{"formula": "CaLiN", "sg": "#62", "xc": "r2SCAN meta-GGA", "unit-cell volume (12 atoms) [Å³]": 169.6}
{"formula": "PtTiSi", "sg": "#62", "xc": "DFT (PBEsol)", "unit-cell volume [Å³]": 174.5, "number of formula units Z": 4}
{"formula": "BiIn2P", "sg": "#99", "xc": "DFT (PBE)", "unit-cell volume [Å³]": 110.9, "number of atoms in the cell": 4}
{"formula": "Nb2AsP", "sg": "Imm2", "xc": "r2SCAN meta-GGA", "unit-cell volume [Å³]": 401.8, "number of formula units Z": 6}
{"formula": "distorted inverse spinel VCuLiO4", "xc": "r2SCAN meta-GGA", "unit-cell volume (Z = 4) [Å³]": 283.6}
{"formula": "Sc4InGeC2", "sg": "P-6m2", "xc": "DFT (PBEsol)", "unit-cell volume (Z = 1) [Å³]": 137.1}
{"formula": "Al2TiHf", "sg": "#123", "xc": "SevenNet-0 (machine-learned potential)", "unit-cell volume [Å³]": 70.36, "number of atoms in the cell": 4}
{"formula": "GaNb", "sg": "#63", "xc": "r2SCAN meta-GGA", "unit-cell volume [Å³]": 131.8, "number of formula units Z": 4}
{"formula": "Ti2Cu3", "sg": "P4/nmm", "xc": "EAM (force field)", "remark": "doubtful: it relaxed to a cell whose proportions differ from the given one's by over 8%", "unit-cell volume (10 atoms) [Å³]": 142.7}
{"formula": "cubic PbTiO3", "sg": "Pm-3m", "xc": "DFT (PBEsol)", "unit-cell volume (5 atoms) [Å³]": 60.40, "volume per atom [Å³]": 12.08}
{"formula": "Re4W3Zr5Si6", "sg": "#38", "xc": "r2SCAN meta-GGA", "unit-cell volume (36 atoms) [Å³]": 571.0, "volume per atom [Å³]": 15.86}
{"formula": "C9H8N4O2S", "sg": "#2", "xc": "r2SCAN+rVV10", "unit-cell volume [Å³]": 469.4, "number of formula units Z": 2}
{"formula": "InBi3Se6", "sg": "#160", "xc": "r2SCAN+rVV10", "unit-cell volume (hexagonal axes, Z = 3) [Å³]": 843.6}
{"formula": "Hf2SSe3", "sg": "P3m1", "xc": "MACE-MPA-0+D3(BJ) (machine-learned potential)", "unit-cell volume [Å³]": 280.0, "number of formula units Z": 2, "volume per atom [Å³]": 23.33}
{"formula": "Cs3RaCu4S8O32", "sg": "#1", "xc": "r2SCAN+U", "unit-cell volume [Å³]": 698.4, "number of formula units Z": 1}
{"formula": "rock salt NaI", "xc": "HSE06 hybrid DFT", "unit-cell volume (8 atoms) [Å³]": 273.4}
{"formula": "NiCo2W", "sg": "#139", "xc": "vdW-DF2", "unit-cell volume (Z = 2) [Å³]": 100.2, "volume per atom [Å³]": 12.52}
{"formula": "B2 MnAu", "sg": "#221", "xc": "DFT (PBE)", "remark": "not the ground state", "unit-cell volume [Å³]": 33.28, "number of formula units Z": 1}
{"formula": "Ni2TiSc", "sg": "#123", "xc": "r2SCAN meta-GGA", "unit-cell volume [Å³]": 58.29, "number of formula units Z": 1, "volume per atom [Å³]": 14.57}
{"formula": "cubic PbCsF3", "xc": "MACE-MPA-0 (machine-learned potential)", "unit-cell volume [Å³]": 118.3, "number of formula units Z": 1}
{"formula": "PbBiInTe4", "sg": "I-4m2", "xc": "r2SCAN meta-GGA", "unit-cell volume [Å³]": 497.5, "number of formula units Z": 2}
{"formula": "Al8GaScN10", "sg": "#8", "xc": "BEEF-vdW", "unit-cell volume [Å³]": 446.4, "number of atoms in the cell": 40}
{"formula": "Zn2AgNiSr", "sg": "#63", "xc": "DFT-LDA", "unit-cell volume (Z = 4) [Å³]": 363.3}
{"formula": "InAu4Sb", "sg": "#146", "xc": "PET-OMAD-S (machine-learned potential)", "unit-cell volume (hexagonal axes, 18 atoms) [Å³]": 353.0, "volume per atom [Å³]": 19.61}